When orthorhombic BaMgZnO3 (Cmcm) is calculated with r2SCAN meta-GGA, the conduction-band effective mass is 0.35 m0.
We ran DFT-LDA on C8H8N18O8 (P-1) (-1% biaxial strain in the (001) plane) and found that its conduction-band effective mass is 8.20 m0.
We ran DFT-LDA on a sheet of Bi2SSe2 (R3m) (1 layer) and found that its conduction-band effective mass is 0.11 m0.
We ran r2SCAN meta-GGA on trigonal GdSc3In2N6 (P3m1) and found that its conduction-band effective mass is 0.35 m0.
When monoclinic C10H7N3O5Zn (Cc) is calculated with r2SCAN+rVV10, the conduction-band effective mass is 4.80 m0.
We ran optPBE-vdW on monoclinic Mg4TaPN6 (Cm) (remark: doubtful) and found that its conduction-band effective mass is 0.95 m0.
When C10H20CuN2O4 (P1) is calculated with r2SCAN+rVV10, the conduction-band effective mass is 39.00 m0.
When monoclinic BaHI3O9 (P21/c) is calculated with r2SCAN meta-GGA, the conduction-band effective mass is 1.90 m0.
When triclinic ordered Al1.25Ga0.75GeO5 (P1) is calculated with r2SCAN meta-GGA, the conduction-band effective mass is 0.38 m0.
We ran r2SCAN meta-GGA on AuSbO4 (C2/c) (remark: doubtful) and found that its conduction-band effective mass is 2.91 m0.
When trigonal SrMnTeO6 (P312) is calculated with DFT (PBEsol), the conduction-band effective mass is 0.90 m0.
We ran r2SCAN meta-GGA on triclinic rubidium hydrogen selenate (RbHSeO4) (P1) and found that its conduction-band effective mass is 0.66 m0.
We ran r2SCAN+rVV10 on tetragonal FrLiTe (P4/nmm) and found that its conduction-band effective mass is 0.26 m0.
When BaSc(AsO4)2 (C2/m) is calculated with r2SCAN meta-GGA, the conduction-band effective mass is 2.40 m0.
We ran r2SCAN meta-GGA on trigonal MgGaAlF6 (P312) and found that its conduction-band effective mass is 1.10 m0.
We ran r2SCAN meta-GGA on monoclinic GaS2BrO8 (C2/m) and found that its conduction-band effective mass is 1.00 m0.
When trigonal CaZrWO6 (P-31c) is calculated with r2SCAN meta-GGA, the conduction-band effective mass is 4.60 m0.
We ran r2SCAN+U on monoclinic VSF3 (P21/c) and found that its conduction-band effective mass is 12.00 m0.
We ran r2SCAN meta-GGA on monoclinic Ca2(BO3)Cl (P21/c) and found that its conduction-band effective mass is 0.51 m0.
When tetragonal ordered Rb0.25K0.25Na0.5Li3SiO4 (I4/m) is calculated with r2SCAN meta-GGA, the conduction-band effective mass is 0.55 m0.
When orthorhombic Cs2GeF2Br3Cl (Fmm2) is calculated with r2SCAN meta-GGA, the conduction-band effective mass is 0.68 m0.
We ran r2SCAN+rVV10 on triclinic Gd6RuCl10 (P-1) and found that its conduction-band effective mass is 16.00 m0.
When monoclinic CaZrGeO5 (C2/c) is calculated with r2SCAN meta-GGA, the conduction-band effective mass is 0.57 m0.
We ran r2SCAN+U+rVV10 on monoclinic Fr2Mn3Cl8 (C2/m) and found that its conduction-band effective mass is 0.46 m0.
We ran r2SCAN meta-GGA on cubic Sr2BiScO6 (Fm-3m) and found that its conduction-band effective mass is 0.55 m0.
When hexagonal beryllium monosulfide (BeS) (P63mc) is calculated with r2SCAN meta-GGA, the conduction-band effective mass is 0.51 m0.
We ran AM05 on tetragonal Ca2TiO4 (I4/mmm) (remark: doubtful) and found that its conduction-band effective mass is 0.57 m0.
We ran DFT-LDA on chalcopyrite zinc silicon diphosphide (I-42d) and found that its conduction-band effective mass is 0.35 m0. Experimentally, it has an electron mass of 0.11 m_e (300 K, Hall effect).
When beta-distrontium silicate (P21/c) is calculated with HSE06 with spin-orbit coupling where it matters, over all directions, the conduction-band effective mass is 0.43 m0.
When C8H8BrNSe2 (P21) (at 2 GPa) is calculated with r2SCAN meta-GGA, the conduction-band effective mass is 1.88 m0.
When monoclinic ordered BaYAgSTe1.5Se0.5 (Cm) is calculated with DFT (PBEsol), the conduction-band effective mass is 0.49 m0.
When triclinic WTeCl4 (P-1) is calculated with rMGGAC (remark: doubtful), the conduction-band effective mass is 2.11 m0.